Computed values

At the DFT-PBEsol level, AlBNAs (space group R3m) shows a cell volume V (hexagonal axes, Z = 3) of 148.8 Å³.

According to r²SCAN+U, trigonal AlMnNaF<sub>6</sub> (space group P-31c) has a volume of the conventional unit cell (18 atoms) of 208.6 Å³ and a volume per atom of 11.59 Å³.